formula & symmetry & method & remark & result \\
\hline
rhombohedral KIn2PuBr6 & R3 & r²SCAN+U & - & formation energy -1.49 eV/atom \\
monoclinic MgMoSe4 & C2/c & r²SCAN+rVV10 & - & lattice constant a 7.422 Å; lattice constant b 15.49 Å; lattice constant c 6.228 Å; density 4.930 g/cm³; mean distance to the nearest neighbour 2.442 Å; β of the conventional cell 124.9 ° \\
MAX-phase V2GeC & - & optB88-vdW & - & volume 11.9 Å³/atom \\
La8NiAl2 & C2/m & r2SCAN meta-GGA & - & states at the Fermi level per eV per atom of its element (La 5d) 0.94; states at the Fermi level per eV per atom of its element (La 4f) 0.12; states at the Fermi level per eV per atom of its element (Ni 3d) 0.39; states at the Fermi level per eV per atom of its element (Al 3p) 0.29 \\
La2YSe4 & Cmcm & r²SCAN+rVV10 & - & interband ε2 (3 eV) 2.7; interband ε2 (5 eV) 9.1 \\
monoclinic C15H8F3NO2 & Cc & r²SCAN+rVV10 & - & energy above hull 269 meV/atom; cohesive energy 5.45 eV/atom; density 1.66 g/cm³ \\
NdNiSb2 & P4/nmm & r2SCAN meta-GGA & 4f moments left out & magnetic moment 0.00 μB/atom \\
rhombohedral KCo2RhCl8 & R-3 & r²SCAN+U+rVV10 shifted to the HSE06 gap & - & onset of direct absorption at 1 per μm 2.99 eV; calculated onset above band gap 0.02 eV; onset of direct absorption at 10 per μm 3.22 eV; direct absorption at 589 nm 0.00 per μm; efficiency of an ideal solar cell 0.5 μm thick by direct absorption 4.6 % \\